Calculations on Ga2Ni6N in Fm-3m with PBEsol+DMFT yield a Sommerfeld coefficient of 13.410 mJ/(mol K²).
With PBEsol+DMFT, we obtain for AlNiPt2Co2 in C2/m (uniaxial [001] strain of -1.5%) a Sommerfeld coefficient of 59.478 mJ/(mol K²).
With PBEsol+DMFT, we obtain for L12 PtNi3 in Pm-3m (+2% biaxial strain in the (110) plane, other dimensions held) a Sommerfeld coefficient of 47.64 mJ/(mol K²).
With PBEsol+DMFT, we obtain for Sn4CuCo2Ni in C2/m (at the lattice parameters of NiAu2CuSn4) a Sommerfeld coefficient of 21.928 mJ/(mol K²).